First-principles data

With r2SCAN+rVV10, we obtain for tetragonal CdP₂ a magnetic moment of 0.00 μB/formula unit.
With PBEsol, we obtain for Fe2CoPd (space group P4/mmm) (remark: another spin order may be lower) a magnetic moment of 7.58 μB/formula unit.
Calculations on LiPd4Be3 (space group Im-3m) with r2SCAN yield a magnetic moment of 0.00 μB/formula unit.
With r2SCAN, we obtain for monoclinic Ti₂ZrVN₄ (space group No. 12) (remark: another spin order may be lower) a magnetic moment of 1.48 μB/formula unit.
With r2SCAN, we obtain for monoclinic Fe₃Ge₄ (space group No. 12) a magnetic moment of 0.00 μB/formula unit.
Calculations on triclinic K₂Mn(SO₄)₂·2H₂O (space group No. 2) with BLYP (remark: in its own antiferromagnetic order) yield a magnetic moment of 0.00 μB/formula unit.
With r2SCAN, we obtain for AgTiS2 (space group P63/mmc) a magnetic moment of 0.00 μB/formula unit.
With r2SCAN+rVV10, we obtain for monoclinic SnZnCu₂O₄ (space group No. 4) a magnetic moment of 0.00 μB/formula unit.